Simulation summary

r2SCAN predicts that Ca9Ga10Nb2O42Si6 (P1, #1) has a magnetisation μ0M of 0.028 T. r2SCAN with HSE06 band edges gives antisite Si on the Ge sublattice (Si_Ge) in AgGeP3Si (Cm, #8) (under the most favorable growth conditions for the defect) (remark: Its formation energy is below zero at every Fermi level, so either the crystal takes up this defect in bulk, or a competing phase that would limit it isn't listed) a ΔEf(q = 0) with the Fermi energy at the VBM of -0.13 eV and a ΔEf(q = -2) with the Fermi energy at the VBM of 1.24 eV. DSH gives a neutral S vacancy (site 3 of 4) in MgCd2S2Se (Cm) (36-atom cell) a calculated largest gap near EF of 2.958 eV and a calculated occupied-unoccupied gap of 2.958 eV. r2SCAN+rVV10 with HSE06 band edges predicts that Cu2HgSeSiTe3 (Cm, #8) has a p-type doping limit above the VBM of -0.20 eV and an n-type Fermi-level limit below the conduction band edge of 0.27 eV. r2SCAN+rVV10 gives Pm-3m trinickel silicide (110) covered by P2_13 cobalt monosilicide (110) an ideal work of separation of 4.58 J/m^2, a minimum interfacial distance of 2.23 angstrom and a contact potential across the interface of 0.538 eV. r2SCAN predicts that the strontium platinum gold silicide Sr2Pt3AuSi4 (P-4m2, #115) has a hyperbolic bandwidth of 0.00 eV and an average interband contribution to Im(ε) in the 800–2500 nm range of 39. strained cells' stresses (r2SCAN) predicts that Ag2In2S3Te (C2, #5) has a longitudinal modulus used as AMSET input of 72 GPa. r2SCAN gives SrRh2Bi2 (P21/m) a cell parameter a of 4.861 angstrom, a cell parameter along the b axis of 4.787 angstrom, a c-axis lattice parameter of 10.43 angstrom, a theoretical density of 9.740 g cm⁻³, an average nearest-neighbor distance of 2.799 angstrom and a conventional unit-cell parameter β of 92.08 degrees. r2SCAN+rVV10 gives the rubidium selenide Rb2Se2 (P-62m, #189) a phonon free energy Fph(50 K) of 15 meV atom⁻¹, a phonon free energy Fph(100 K) of 5 meV atom⁻¹, a phonon free energy Fph(200 K) of -29 meV atom⁻¹, a phonon free energy Fph(298 K) of -75 meV atom⁻¹, a phonon free energy Fph(600 K) of -260 meV atom⁻¹ and a phonon free energy Fph(1000 K) of -566 meV atom⁻¹. r2SCAN predicts that intermetallic Sr8Pt2Au (C2/m, #12) has a shear modulus μ of 11.1 GPa, a modulus of elasticity of 28.7 GPa, a Poisson's ratio ν of 0.29, a theoretical density of 4.75 g cm⁻³, a bulk modulus of 23.0 GPa and an elastic anisotropy (universal index) of 0.83. r2SCAN gives the rubidium silver phosphide Rb2AgP (Cmcm, #63) a min. optical phonon freq. at Γ (imag. as negative) of 52.38 1/cm. r2SCAN+rVV10 with HSE06 band edges gives a Fm-3m titanium nitride (100) contact on I4/mmm Rb2HgO2(001), fit 2 (remark: this method failed a lab check: a barrier's change between two metals on one substrate) a φBn of 0.193 eV and a φBp of 3.20 eV. rev-vdW-DF2 gives Ba2YO3F (P4/nmm) a calculated min. direct gap of 3.405 eV. HSE06 gives BaNdReN4 (P21/m) (remark: 4f levels left out) a calculated minimum vertical gap between the valence and conduction bands of 3.17 eV, a bandgap calculated with spin–orbit coupling (SOC) of 3.13 eV and a calculated smallest direct gap including spin–orbit coupling (SOC) of 3.15 eV. r2SCAN predicts that C4NZr5 (R-3m, #166) has a ħω_ph at 50% of cumulative ρ(77 K) of 22 meV. PBEsol predicts that FeAl3N4 (P63mc) has an enthalpy of formation of -0.97 eV per atom. r2SCAN+rVV10 predicts that Cs2SrU2S7 (I4/mmm) has an electron effective mass of 7.20 m0. r2SCAN + SOC gives n-type conduction in ordered ZnTe0.5Se0.5 (P-4m2, #115) a maximum PF/τ at 300 K of 1.4 ×10¹⁰ W/(m K² s), a maximum PF/τ at 600 K of 5.6 ×10¹⁰ W/(m K² s) and a maximum PF/τ at 900 K of 14 ×10¹⁰ W/(m K² s). r2SCAN gives the strontium palladium platinum oxide Sr2PdPtO6 (R-3, #148) an EFG Vzz (Sr) of 5.06 ×10²¹ V/m², an asymmetry parameter of the electric field gradient at Sr of 0.00, a Sr NQCC (absolute value) of 37.3 MHz, a frequency of the uppermost Sr NQR line of 6.22 MHz, an EFG Vzz (O) of 17.2 ×10²¹ V/m² and an asymmetry parameter of the electric field gradient at O of 0.41. r2SCAN+rVV10 predicts that the europium gallium phosphide Eu3GaP3 (Cmce, #64) has a bare conduction-electron plasma energy Ep of 0.95 eV, an unscreened plasma energy (minimum over polarisation directions) of 0.86 eV, a lowest volume plasmon energy Ep of 14.30 eV, a solar absorptivity of the opaque material of 69 %, a luminous transmittance of a 10 nm thick film of 52 % and a hyperbolic bandwidth of 0.00 eV. r2SCAN predicts that cesium zinc orthophosphate (Pna2_1, #33) has a percent change in lattice parameter a per 1% change in volume of 0.41, a percent change in lattice parameter b per 1% change in volume of 0.37 and a percent c-axis strain at 1% volumetric strain of 0.22. the study of doping limits (r2SCAN, against HSE06's band edges) predicts that Ag2Ga2TeSe3 (C2) has an n-type Fermi-level pinning position below the conduction band edge of 0.29 eV, a p-type doping limit above the VBM of -0.04 eV and a higher of the two doping limits, each measured into the gap from its band edge of 0.29 eV. MS-B86bl predicts that intermetallic TiNiGa (P-62m, #189) has an average DOS within approximately ±0.2 eV of the Fermi level of 0.557 states/eV per atom. rev-vdW-DF2 gives Bi12Ge3SiTe20 (P31m, #157) a calculated largest gap near EF of 0.326 eV and a calculated occupied-unoccupied gap of 0.000 eV. r2SCAN gives La3Zn22 (I41/amd) a volume of 16.7 Å³/atom. r2SCAN predicts that intermetallic Mg2NiIn3 (Cmcm, #63) has a ρλ product along the least favorable axis of 31.0 ×10⁻¹⁶ Ω m². HSEsol predicts that Au2O4PTl (I-42m, #121) has a calculated band gap of 1.75 eV. r2SCAN gives intermetallic Sr2Pd4In5 (Fmmm, #69) a nearest-neighbour Pd–In distance of 2.69 angstrom and a nearest-neighbour Sr–Pd distance of 3.40 angstrom. r2SCAN predicts that Th6C3N2H (C2/m) has a plasma frequency of 3.62 eV, a Fermi-surface rms average of vF of 4.72 ×10⁵ m/s, a ρλ of 18.7 ×10⁻¹⁶ Ω m², an ωp,min of 3.35 eV, a ħω_p (max) of 3.88 eV and a figure of merit ρλ along the optimal transport axis of 17.2 ×10⁻¹⁶ Ω m². r2SCAN gives intermetallic Y6Ag2Al (Immm, #71) an enthalpy of formation of -0.22 eV per atom. r2SCAN+U predicts that the (10-17) face of magnesium manganese gallium oxide MgMnGa2O6 (R3, #146) (outermost layer O, subsurface Ga (out of MgGa), O and GaO, from the bulk band edges) has an E_vac − E_CBM of 5.10 eV. r2SCAN shifted to the HSE06 gap + SOC gives K2U2MoO10 (P21/c) a n(0) of 1.87, a high-frequency dielectric constant ε∞ of 3.50, a refractive index at 589 nm of 1.92, a zero-frequency electronic birefringence Δn(0) of 0.009, a birefringence Δn at 589 nm of 0.031 and an Abbe number of 22.